Simulation summary

Q: What does GAM give for Ga₂Rh₂ZrHfMg₂ (#115)?
A: The volume of the conventional unit cell is 140.3 Å³ and the number of formula units Z is 1.

Q: What does PET-OMat-S (machine-learned potential) give for W2NiPt (Pmm2)?
A: The cell volume (Z = 1) is 58.40 Å³ and the volume per atom is 14.60 Å³.

Q: What does r2SCAN meta-GGA give for AlCuRuMo₅ (#25)?
A: The cell volume is 116.8 Å³, the number of formula units Z is 1 and the volume per atom is 14.60 Å³.

Task: estimate the PET-OMat-S+D3(BJ) (machine-learned potential) result for Zn₅S₃SeTe (#44).
Answer: unit cell volume 434.0 Å³ and number of formula units Z 2